First-principles data

- Y10NiZn3 in P63/mmc: DFT (r2SCAN) ħω_p 1.20 eV, v_F,rms 1.62 ×10⁵ m/s, figure of merit ρ_0λ 60.3 ×10⁻¹⁶ Ω m², plasma frequency along the direction where it is lowest 1.18 eV, maximum Drude plasma frequency 1.23 eV, ρλ product along the best axis 55.6 ×10⁻¹⁶ Ω m²
- Fe3Ni6Al in P21/m: DFT (r2SCAN) ħω_p 4.52 eV, v_F,rms 3.91 ×10⁵ m/s, figure of merit ρ_0λ 13.3 ×10⁻¹⁶ Ω m², plasma frequency along the direction where it is lowest 4.24 eV, maximum Drude plasma frequency 4.72 eV, ρλ product along the best axis 9.59 ×10⁻¹⁶ Ω m²
- La2EuSi2 in P4/mbm: DFT (r2SCAN) ħω_p 1.77 eV, v_F,rms 2.25 ×10⁵ m/s, figure of merit ρ_0λ 37.9 ×10⁻¹⁶ Ω m², plasma frequency along the direction where it is lowest 1.76 eV, maximum Drude plasma frequency 1.79 eV, ρλ product along the best axis 37.9 ×10⁻¹⁶ Ω m²
- Mn4Pd5Cu in Pmmm: DFT (r2SCAN) ħω_p 3.20 eV, v_F,rms 5.80 ×10⁵ m/s, figure of merit ρ_0λ 30.3 ×10⁻¹⁶ Ω m², plasma frequency along the direction where it is lowest 2.90 eV, maximum Drude plasma frequency 3.56 eV, ρλ product along the best axis 26.4 ×10⁻¹⁶ Ω m²